Calculated properties

1. europium(II) metasilicate (EuSiO₃) (space group P2₁2₁2₁): r²SCAN unit cell volume (Z = 4) 282.6 Å³
2. Y₂CaO₄ (space group Cmcm): MACE-MPA-0+D3(BJ) (machine-learned potential) unit cell volume (28 atoms) 396.4 Å³, volume per atom 14.16 Å³
3. CaSrHfZrO6 (space group F-43m): SevenNet-0 (machine-learned potential) unit cell volume 572.3 Å³, number of formula units Z 4
4. AlGa₅N₃Sb₃ (space group Cm): r²SCAN unit cell volume (24 atoms) 441.8 Å³
5. 2H-silicon carbide: r²SCAN+rVV10 unit cell volume 41.24 Å³, number of atoms in the cell 4, volume per atom 10.31 Å³
6. BiTlF₆ (space group R3̄): SevenNet-l3i5 (machine-learned potential) unit-cell volume (hexagonal axes, Z = 3) 458.1 Å³
7. cadmium telluride (CdTe): AFQMC conventional cell volume (8 atoms) 275.2 Å³, volume per atom 34.40 Å³
8. TcAg₂I₆ (space group R3̄): r²SCAN+rVV10 volume of the conventional unit cell (hexagonal axes, Z = 3) 879.7 Å³
9. tin(IV) sulfide (SnS₂) (space group I4/m): LDA unit cell volume (24 atoms) 635.4 Å³, volume per atom 26.48 Å³
10. orthorhombic perovskite scandium aluminate: rigid-ion Morse (force field) conventional cell volume (20 atoms) 189.9 Å³, volume per atom 9.494 Å³
11. tiemannite (mercuric selenide): PET-OMAD-S (machine-learned potential) cell volume V (Z = 4) 230.7 Å³, volume per atom 28.83 Å³
12. Bi₂Pr (space group P2₁/c): r²SCAN+rVV10 cell volume V 385.6 Å³, number of atoms in the cell 12
13. Sr2PbRuO6 (space group P4/mmm): GGA-PBEsol volume of the unit cell 138.1 Å³, number of atoms in the cell 10, volume per atom 13.81 Å³
14. HgAlNO (space group Pmma): HSE06 unit cell volume 127.4 Å³, number of formula units Z 2
15. LaAlTa2O8 (space group Cmmm): HSE06 cell volume V (Z = 2) 298.7 Å³
16. Ir₇Ru (space group Fm3̄m): r²SCAN conventional cell volume 451.3 Å³, number of atoms in the cell 32